r2SCAN meta-GGA predicts that monoclinic Rb₂(IO₃)(NO₃) (space group No. 8) has a formation energy of -1.01 eV/atom. DFT (PBEsol) gives tetragonal ZrNiAl₅ (space group No. 123) a formation energy of -0.48 eV/atom.